Calculations on tetragonal CeCu2Ge2 (I4/mmm) with r2SCAN yield a Ge quadrupolar coupling magnitude of 36.3 MHz and a Ge NQR frequency ν_NQR (highest line) of 6.04 MHz. With r2SCAN, we obtain for tetragonal Hf2ZrNi4Bi2Sb2 (I-42m) a Zr quadrupolar coupling magnitude of 6.93 MHz, a Zr NQR frequency ν_NQR (highest line) of 2.08 MHz, a zz component of the Ni electric-field-gradient tensor in its principal axis system of -3.09 ×10²¹ V/m², a η_Q(Ni) of 0.31, a Ni quadrupolar coupling magnitude of 12.1 MHz and a Ni NQR frequency ν_NQR (highest line) of 6.15 MHz. Calculations on orthorhombic FeTeS (Pmn2_1) with r2SCAN yield a S quadrupolar coupling magnitude of 17.7 MHz and a S NQR frequency ν_NQR (highest line) of 9.09 MHz. With r2SCAN, we obtain for orthorhombic CaPtZn2Ge (Imm2) a Ge quadrupolar coupling magnitude of 13.1 MHz and a Ge NQR frequency ν_NQR (highest line) of 2.15 MHz. With r2SCAN, we obtain for hexagonal YRhCu (P-6m2) a Cu quadrupolar coupling magnitude of 24.5 MHz and a Cu NQR frequency ν_NQR (highest line) of 12.3 MHz. Calculations on tetragonal TiTa2Ru5B2 (P4/mbm) with r2SCAN yield a Ta quadrupolar coupling magnitude of 590 MHz, a Ta NQR frequency ν_NQR (highest line) of 120 MHz, a zz component of the B electric-field-gradient tensor in its principal axis system of -0.14 ×10²¹ V/m², a η_Q(B) of 0.90, a B quadrupolar coupling magnitude of 0.133 MHz and a B NQR frequency ν_NQR (highest line) of 0.075 MHz. With r2SCAN, we obtain for tetragonal BaPd4Bi2 (I4/mcm) a Pd quadrupolar coupling magnitude of 52.6 MHz, a Pd NQR frequency ν_NQR (highest line) of 15.0 MHz, a zz component of the Bi electric-field-gradient tensor in its principal axis system of 14.7 ×10²¹ V/m², a η_Q(Bi) of 0.99, a Bi quadrupolar coupling magnitude of 150 MHz and a Bi NQR frequency ν_NQR (highest line) of 22.9 MHz. Calculations on monoclinic CsRb2ZnF6 (P2_1/c) with r2SCAN yield a Rb quadrupolar coupling magnitude of 8.30 MHz, a Rb NQR frequency ν_NQR (highest line) of 4.73 MHz, a zz component of the Zn electric-field-gradient tensor in its principal axis system of -4.71 ×10²¹ V/m², a η_Q(Zn) of 0.23, a Zn quadrupolar coupling magnitude of 13.9 MHz and a Zn NQR frequency ν_NQR (highest line) of 4.13 MHz. Calculations on tetragonal Pd4Ag3Al (I4/mmm) with r2SCAN yield an Al quadrupolar coupling magnitude of 1.90 MHz and an Al NQR frequency ν_NQR (highest line) of 0.569 MHz. With r2SCAN, we obtain for orthorhombic MnScInS3 (Cmcm) a Sc quadrupolar coupling magnitude of 14.2 MHz, a Sc NQR frequency ν_NQR (highest line) of 3.03 MHz, a zz component of the In electric-field-gradient tensor in its principal axis system of -3.13 ×10²¹ V/m², a η_Q(In) of 0.33, an In quadrupolar coupling magnitude of 58.5 MHz and an In NQR frequency ν_NQR (highest line) of 9.66 MHz. Calculations on triclinic C4H11AuBIN2 (P-1) with r²SCAN+rVV10 yield an I quadrupolar coupling magnitude of 928 MHz and an I NQR frequency ν_NQR (highest line) of 278 MHz. With r2SCAN, we obtain for rhombohedral MgZr6O12 (R-3) a Zr quadrupolar coupling magnitude of 23.2 MHz and a Zr NQR frequency ν_NQR (highest line) of 6.39 MHz. Calculations on tetragonal Zr2CrNiIr2Al2 (P-4m2) with r2SCAN yield a Cr quadrupolar coupling magnitude of 1.89 MHz, a Cr NQR frequency ν_NQR (highest line) of 0.943 MHz, a zz component of the Ni electric-field-gradient tensor in its principal axis system of -6.34 ×10²¹ V/m², a η_Q(Ni) of 0.00, a Ni quadrupolar coupling magnitude of 24.8 MHz and a Ni NQR frequency ν_NQR (highest line) of 12.4 MHz. With r²SCAN+U, we obtain for trigonal FeGeSbO6 (P-31c) an O quadrupolar coupling magnitude of 6.95 MHz and an O NQR frequency ν_NQR (highest line) of 2.08 MHz. Calculations on SrAlSn3 (C2/m) with r2SCAN yield an Al quadrupolar coupling magnitude of 5.62 MHz and an Al NQR frequency ν_NQR (highest line) of 1.68 MHz. With r²SCAN+rVV10, we obtain for monoclinic BaLaAuTe3 (P2_1/m) a La quadrupolar coupling magnitude of 12.2 MHz and a La NQR frequency ν_NQR (highest line) of 2.53 MHz.